crystal, symmetry, functional, unit-cell volume [Å³], number of atoms in the cell, volume per atom [Å³]
FeRuO4, P21/c, hybrid DFT (HSE06), 125.2, 12, 10.43